Calculated properties

crystal, symmetry, theory, remark, result
tetragonal Ta5Ir4Pd, P4/mmm, DFT-r2SCAN, -, volume of the unit cell 158.9 Å³; number of atoms in the cell 10; volume per atom 15.89 Å³
orthorhombic FeCo2B4, Immm, HISS, doubtful, volume of the unit cell 107.7 Å³; number of formula units Z 2
AgCu2AuSn2, Cmcm, DFT-PBEsol, -, volume of the unit cell 426.7 Å³; number of atoms in the cell 24; volume per atom 17.78 Å³
monoclinic TiNb2Co4Ag, C2/m, DFT-PBEsol, -, volume of the unit cell 213.3 Å³; number of formula units Z 2; volume per atom 13.33 Å³
trigonal Li2B3N3Br2, P321, r2SCAN+rVV10, -, volume of the unit cell (Z = 1) 159.1 Å³
rhombohedral PtCoO2, R-3m, PET-MAD-S 1.6 (machine-learned potential), -, volume of the unit cell (hexagonal axes) 122.3 Å³; number of formula units Z 3
tetragonal BiF5, P4/nbm, r2SCAN+rVV10, -, volume of the unit cell 130.3 Å³; number of atoms in the cell 12
tetragonal MoCl2, I4/mmm, r2SCAN+U+rVV10, -, volume of the unit cell (Z = 8) 601.2 Å³
monoclinic LaY5Ta2O14, C2/m, DFT-PBEsol, -, volume of the unit cell 578.3 Å³; number of formula units Z 2
trigonal Hf3C2N, P-3m1, SevenNet-0 (machine-learned potential), -, volume of the unit cell 73.68 Å³; number of atoms in the cell 6
Sillén-type BaBiO2Br, -, DFT-r2SCAN, -, volume of the unit cell (20 atoms) 467.2 Å³
rhombohedral RuCoO3, R-3, DFT-PBEsol, -, volume of the unit cell (hexagonal axes) 280.3 Å³; number of formula units Z 6
Rh2NiAl, Fm-3m, DFT-r2SCAN, -, volume of the unit cell 206.1 Å³; number of atoms in the cell 16; volume per atom 12.88 Å³
lacunar spinel GaTa4Se8, -, DFT-r2SCAN, -, volume of the unit cell (52 atoms) 1138 Å³; volume per atom 21.89 Å³
monoclinic ScMo5, C2/m, DFT-HSE06, -, volume of the unit cell 192.7 Å³; number of atoms in the cell 12
monoclinic HfTiMo2C4, C2/m, PET-OMAD-S (machine-learned potential), -, volume of the unit cell (16 atoms) 169.1 Å³
tetragonal ZrRuFeSn, P42/mmc, SevenNet-l3i5 (machine-learned potential), -, volume of the unit cell 131.3 Å³; number of formula units Z 2
rhombohedral Cd3Zn2SSe4, R3m, LDA+U, -, volume of the unit cell (hexagonal axes) 720.1 Å³; number of formula units Z 3
tetragonal CaSnTe2, P4/nmm, r2SCAN+rVV10, -, volume of the unit cell (8 atoms) 256.2 Å³
rhombohedral Mg3V2O8, R-3m, DFT-r2SCAN, -, volume of the unit cell (hexagonal axes) 426.8 Å³; number of formula units Z 3
monoclinic Ag4Cd2SnGeS8, Pm, DFT-PBEsol, -, volume of the unit cell 368.0 Å³; number of formula units Z 1; volume per atom 23.00 Å³
orthorhombic Co5Ir7, Cmmm, DFT-r2SCAN, -, volume of the unit cell 310.6 Å³; number of formula units Z 2; volume per atom 12.94 Å³
hexagonal HfNbN2, P-6m2, DFT-PBE, -, volume of the unit cell 44.89 Å³; number of atoms in the cell 4
TiTaW4, Cmmm, DFT-PBEsol, -, volume of the unit cell (Z = 2) 191.0 Å³
monoclinic Y6As3P2Te, C2/m, DFT-r2SCAN, -, volume of the unit cell (24 atoms) 595.4 Å³
monoclinic In4SnO8, C2/m, DFT-r2SCAN, -, volume of the unit cell 374.0 Å³; number of atoms in the cell 26
SrNpF5, Cc, DFT-r2SCAN, -, volume of the unit cell 383.9 Å³; number of atoms in the cell 28
orthorhombic K4Nb2S11, Pca21, DFT (LDA), -, volume of the unit cell 1612 Å³; number of atoms in the cell 68
triclinic CdSnGeAsP, P1, HSEsol, -, volume of the unit cell (10 atoms) 253.1 Å³; volume per atom 25.31 Å³
monoclinic SrWN3, C2/c, DFT-r2SCAN, -, volume of the unit cell (40 atoms) 648.4 Å³
hexagonal CaCuSb, P63/mmc, MACE-MPA-0 (machine-learned potential), -, volume of the unit cell (Z = 2) 141.6 Å³
cubic RbCaI3, Pm-3m, DFT-r2SCAN, -, volume of the unit cell 232.9 Å³; number of formula units Z 1; volume per atom 46.58 Å³